Task: estimate the r2SCAN+U result for Hg2Mn3O8 (space group C2/m).
Answer: distance between the nearest manganese and oxygen atoms 1.86 angstrom and distance between the nearest mercury and oxygen atoms 2.22 angstrom

Task: estimate the r2SCAN meta-GGA result for Ba2Au4Sn3Sb (space group P-4m2, No. 115).
Answer: formation energy -0.64 eV atom⁻¹

Q: What does HSE06 hybrid DFT give for Au3In (space group Pm-3m)?
A: The N(E) within ~0.2 eV of EF is 0.258 states/eV per atom and the mean Fermi speed is 13.57 10⁵ m/s.

Q: What does r2SCAN meta-GGA give for cubic Dy2O3?
A: The conduction-band Fröhlich electron–phonon coupling constant is 1.83, the conduction-band polaron binding energy is 131 meV, the effective mass of the electron polaron is 0.70 m_e and the effective longitudinal optical phonon frequency is 70 meV.